According to r2SCAN, Au4Cu2La in Pnma, no. 62 has a cell volume of 1034 Å³ and a number of formula units Z of 8.
According to r2SCAN+rVV10, LaAc3S6 in R-3 has a cell volume V (hexagonal axes, Z = 6) of 1947 Å³ and a volume per atom of 32.45 Å³.
According to PBE, SnSrRb2IBr5 in Pmmm, no. 47 has a unit cell volume (10 atoms) of 438.2 Å³.
According to HSE06, Fe2LaSi in R-3m, no. 166 (remark: doubtful) has a unit cell volume (hexagonal axes, 12 atoms) of 239.2 Å³.
According to r2SCAN, VNbMn2O8 in P2/m, no. 10 has a volume of the unit cell of 122.4 Å³, a number of formula units Z of 1 and a volume per atom of 10.20 Å³.
At the r2SCAN level, gallium orthoarsenate in P2/c, no. 13 shows a unit cell volume (Z = 2) of 112.1 Å³.
At the PET-OMAD-S+D3(BJ) (machine-learned potential) level, sodium metaborate dihydrate in P2_1/c, no. 14 shows a cell volume of 327.9 Å³, a number of atoms in the cell of 40 and a volume per atom of 8.197 Å³.
According to r2SCAN+rVV10, BiMgCaI in P-3m1, no. 164 has a conventional cell volume of 272.7 Å³ and a number of formula units Z of 2.
According to LDA, SnPbSTe in C2/m, no. 12 has a unit cell volume (16 atoms) of 445.2 Å³.
At the r2SCAN level, WTaC2 in Imm2, no. 44 shows a cell volume V (Z = 2) of 87.44 Å³.
According to rev-vdW-DF2, phosphorus pentaiodide in P4/nmm, no. 129 has a volume of the conventional unit cell (Z = 2) of 467.9 Å³.
At the PBE level, AlGa5Sb6 in Cm, no. 8 shows a unit cell volume (Z = 2) of 721.5 Å³ and a volume per atom of 30.06 Å³.
According to PBEsol, Ge2STe in Pm has a cell volume of 96.08 Å³ and a number of atoms in the cell of 4.
At the SevenNet-0+D3(BJ) (machine-learned potential) level, Hg3MgSe4 in Pm, no. 6 shows a cell volume V of 229.5 Å³, a number of formula units Z of 1 and a volume per atom of 28.69 Å³.
According to r2SCAN, SrLiP in P-6m2, no. 187 has a unit cell volume of 67.49 Å³, a number of atoms in the cell of 3 and a volume per atom of 22.50 Å³.
At the MACE-MPA-0 (machine-learned potential) level, Bi2Ba3Se7 in I4/mmm, no. 139 shows a cell volume of 824.6 Å³, a number of formula units Z of 2 and a volume per atom of 34.36 Å³.
At the HSE06+D3 level, C51H33Cl3O4S4 in P1, no. 1 shows a volume of the unit cell (95 atoms) of 1032 Å³ and a volume per atom of 10.86 Å³.
At the HISS level, In3Al5Cu2Ag2 in Fmm2, no. 42 shows a volume of the unit cell (48 atoms) of 919.1 Å³ and a volume per atom of 19.15 Å³.
At the PBE level, SnGeO4 in Immm, no. 71 shows a unit cell volume (48 atoms) of 536.6 Å³ and a volume per atom of 11.18 Å³.
At the PBE level, Pb2Pd3S2 in Pmna, no. 53 shows a unit cell volume (14 atoms) of 300.7 Å³.
According to PBEsol, lanthanum orthoferrite in P-3m1, no. 164 has a cell volume (Z = 2) of 128.5 Å³ and a volume per atom of 12.85 Å³.
At the r2SCAN level, Ni2O5P in Pnma, no. 62 shows a volume of the unit cell (32 atoms) of 325.8 Å³.
According to SevenNet-l3i5 (machine-learned potential), HoMn2Si2 in I4/mmm has a cell volume (10 atoms) of 155.4 Å³ and a volume per atom of 15.54 Å³.
According to PBE, AlWTa in P-6m2, no. 187 has a cell volume of 51.09 Å³ and a number of formula units Z of 1.
According to PBEsol, LaScCu2O4 in P-3m1 has a unit cell volume (8 atoms) of 121.9 Å³ and a volume per atom of 15.23 Å³.
According to r2SCAN, SnRu2La2 in C2/c, no. 15 has a unit-cell volume of 475.2 Å³ and a number of atoms in the cell of 20.
At the PET-OMat-S (machine-learned potential) level, Rh2Ti in P2/m, no. 10 shows a unit cell volume of 87.10 Å³ and a number of formula units Z of 2.
According to AM05, In4SbPBi2 in I-4, no. 82 has a unit cell volume of 541.1 Å³ and a number of formula units Z of 2.
At the HSEsol level, Sr2PI in Fd-3m, no. 227 shows a unit cell volume of 2134 Å³, a number of atoms in the cell of 64 and a volume per atom of 33.35 Å³.
According to PBEsol, NiK2Br5 in I4mm, no. 107 has a unit-cell volume of 489.8 Å³ and a number of atoms in the cell of 16.
According to PBEsol, CuCoBa2N2 in Pmmm, no. 47 has a volume of the conventional unit cell of 110.1 Å³ and a number of atoms in the cell of 6.
At the PET-OMat-S (machine-learned potential) level, Pd2RbCs3Te4 in C2, no. 5 shows a unit-cell volume of 777.0 Å³, a number of formula units Z of 2 and a volume per atom of 38.85 Å³.